DFT results

Q: What does DFT (r2SCAN) give for NiRh2Pt (space group I-4m2)?
A: The site-projected magnetic moment of Ni is 0.95 μB and the site-projected magnetic moment of Pt is 0.16 μB.

Q: What does r2SCAN+rVV10 give for Ca(SH)2 (space group P-3m1)?
A: The atomic volume is 19.0 Å³ per atom.

Q: What does r2SCAN+D4 give for ordered Al0.25Ga0.75Se (space group C2) (remark: without LO-TO splitting)?
A: The top zone-centre optical mode is 389 cm⁻¹.

Q: What does DFT (r2SCAN) give for a (11-20)-oriented film of CuPY (about 8 Å thick, orientation given in the ordered crystal's axes, with cobalt in place of the outermost copper)?
A: The net magnetic moment μ is 0.12 Bohr magnetons per atom.